Simulation summary

CdMnS2 in I-42d / DFT (PBE) / total spin moment per formula unit 0.00 μB
FeTl2V2O8 in P4bm / r2SCAN meta-GGA (remark: another spin order may be lower) / total spin moment per formula unit 3.99 μB
K2Fe2As2O9 in P-1 / PBE+U / total spin moment per formula unit 0.00 μB
ScZr2Bi in Cmcm / r2SCAN meta-GGA / total spin moment per formula unit 0.00 μB
Li4Fe3AlO8 in R-3m / r2SCAN+U / total spin moment per formula unit 0.00 μB
TaPd12Al3 in P4/mmm / r2SCAN meta-GGA / total spin moment per formula unit 0.00 μB
Ag8Cd15Al8IrO32 in I-4 / r2SCAN meta-GGA (remark: the magnetic order is undecided) / total spin moment per formula unit 1.95 μB
NiP2O6 in C2/m / PBEsol+U (remark: another spin order may be lower) / total spin moment per formula unit 2.00 μB
VPd3 in Pm-3m / DFT (PBEsol) (remark: not the ground state) / total spin moment per formula unit 1.24 μB
IrWO5 in I4mm / HSE06 hybrid DFT (remark: another spin order may be lower) / total spin moment per formula unit 3.00 μB
rubidium germanium chloride (RbGeCl3) in R3m / r2SCAN meta-GGA / total spin moment per formula unit 0.00 μB
Er2LuC2 in R-3m / r2SCAN meta-GGA (remark: 4f moments left out) / total spin moment per formula unit 0.00 μB
Hf2MnCo3 in R-3m / DFT-LDA / total spin moment per formula unit 1.94 μB
FePt4 in I4/m / DFT-LDA / total spin moment per formula unit 3.66 μB
Sr3MnAsF5 in R-3m / r2SCAN+U / total spin moment per formula unit 0.00 μB
KSrHg2 in Fm-3m / r2SCAN meta-GGA / total spin moment per formula unit 0.00 μB
HgZn16Be15Se32 in I-4 / B3LYP / total spin moment per formula unit 0.00 μB
Ag2O3 in Fdd2 / r2SCAN meta-GGA / total spin moment per formula unit 0.00 μB
Sr4Ru2O9 in P321 / r2SCAN meta-GGA / total spin moment per formula unit 0.00 μB
Pa2NiPTe in P63/mmc / r2SCAN meta-GGA (remark: the magnetic order is undecided) / total spin moment per formula unit 0.97 μB
CsRb3Ni2O4 in Amm2 / DFT (PBEsol) (remark: another spin order may be lower) / total spin moment per formula unit 4.0 μB
brownmillerite-type Sr2Co2O5 in Ima2 / r2SCAN+U / total spin moment per formula unit 2.01 μB
Ca2La3Pb3 in P63/mcm / r2SCAN meta-GGA / total spin moment per formula unit 0.97 μB
PtCuO4 in I41md / SCAN+rVV10 / total spin moment per formula unit 0.64 μB
Lu2IrPd in Amm2 / r2SCAN meta-GGA / total spin moment per formula unit 0.00 μB
Ti3GeO8 in P-43m / r2SCAN meta-GGA / total spin moment per formula unit 0.00 μB
Fe3Ga in I4/mmm / DFT (PBEsol) (remark: not the ground state) / total spin moment per formula unit 1.44 μB
BaCd4Ge2 in Cmmm / r2SCAN meta-GGA / total spin moment per formula unit 0.00 μB
Cu3PdO6 in P2/m / r2SCAN meta-GGA (remark: the magnetic order is undecided) / total spin moment per formula unit 2.42 μB
MnCd3O4 in P4/mmm / DFT (PBE) / total spin moment per formula unit 0.00 μB
anti-Ruddlesden-Popper Ca4Sb2O in I4/mmm / HSE06 hybrid DFT / total spin moment per formula unit 0.00 μB
CrFe12Ge3 in Pm-3m / r2SCAN meta-GGA / total spin moment per formula unit 26.69 μB